Calculated properties

At the DFT (r2SCAN) level, tetragonal F6MgZn2 in P4_2/mnm (at T = 300 K) shows a third- to second-order force ratio F3/F2 in percent at classical thermal displacements of 22, a 100 × τ_4ph⁻¹/τ_total⁻¹ for heat-carrying modes of 9 and a 100 × κC/(κP + κC) of 9.
At the r²SCAN with spin–orbit coupling level, holes in RbCaH3 in Pm-3m shows a Seebeck coefficient at 600 K and a carrier concentration of 1e+18 cm⁻³ of 846 uV/K, a Seebeck coefficient at 600 K and a carrier concentration of 1e+19 cm⁻³ of 648 uV/K, a Seebeck coefficient at 600 K and a carrier concentration of 1e+20 cm⁻³ of 450 uV/K and a Seebeck coefficient at 600 K and a carrier concentration of 1e+21 cm⁻³ of 254 uV/K.
According to r²SCAN+U+rVV10 shifted to the HSE06 gap, triclinic Cl8KSn2V in P-1 has a refractive index for 589 nm light polarised at an angle of 49° to the a-axis of 1.97, an index of refraction at 589 nm for light polarized 23° from the c-axis of 2.01 and a refractive index at 589 nm for light polarized at 36° to b of 2.07.
According to DFT (r2SCAN), tetragonal CrK4O5 in I4 has an E_hull of 92 meV/atom, a cohesive energy of the solid of 3.88 eV atom⁻¹ and a ρ_calc of 2.87 g/cm3.
According to r²SCAN+rVV10, Cs at the K position (Cs_K) (12-fold site) in tetragonal CrK3O8 in I-42m (1 in every 6 substituted) has a substitution energy of 0.3 eV.
According to DFT (r2SCAN), orthorhombic BMoTi in Cmcm has a N_3d(EF) of Ti in states/(eV·Ti atom) of 0.65, a N_4d(EF) of Mo in states/(eV·Mo atom) of 0.45 and a N_2p(EF) of B in states/(eV·B atom) of 0.12.
At the DFT (r2SCAN) level, hexagonal CuNi in P6_3/mmc shows a mean-field ordering temperature of 187 K, a Curie–Weiss temperature of 152 K and a magnon bandwidth of 385 meV.
At the DFT (PBEsol) level, N at the O position (N_O) in pinchite (Cl2Hg5O4) (1 in every 16 substituted) shows a substitution energy of 3.4 eV.